Computed values

Task: estimate the Boltzmann equation in r²SCAN, with Ca's mass set to 24.3 result for CaCdZn₂O₄ in I4̄2m, no. 121 (temperature: 300, mass of: Ca, mass: 24.3).
Answer: κ_l,avg (300 K, BTE, r2SCAN, mass of one element modified) 9.43 W/(m K), r2SCAN Boltzmann-transport lattice thermal conductivity κ_l along the best-conducting direction at room temperature after mass substitution on one element 10.78 W/(m K), κ_lat along the lowest-conductivity axis (T = 300 K, BTE, r²SCAN, mass of one atomic species changed) 6.72 W/(m K), r2SCAN-BTE phonon thermal conductivity anisotropy factor (highest/lowest direction) at room temperature after changing the atomic mass of one element 1.60, direction-averaged κ_L at room temperature without isotope scattering (r2SCAN phonon BTE, modified atomic mass for one element) 9.74 W/(m K) and r²SCAN BTE mode-averaged phonon linewidth normalized by frequency at room temperature with mass substitution on one element 1.40 %